{"compound": "ScSe2I2", "space_group": "P-1", "method": "r2SCAN+rVV10", "volume of the unit cell [Å³]": 338.6, "number of atoms in the cell": 10}